First-principles data

When C14H13NO5 (No. 2) is calculated with r2SCAN+rVV10 shifted to the HSE06 gap, the n(0) is 1.78, the clamped-ion dielectric permittivity ε(∞) is 3.18, the 589 nm refractive index is 1.84, the long-wavelength Δn is 0.387, the birefringence at 589 nm is 0.451 and the Abbe value is 18.
We ran r2SCAN+U shifted to the HSE06 gap on CaMnF4 (No. 15) and found that its n(0) is 1.49, its clamped-ion dielectric permittivity ε(∞) is 2.21, its 589 nm refractive index is 1.49, its long-wavelength Δn is 0.009, its birefringence at 589 nm is 0.010 and its Abbe value is 87.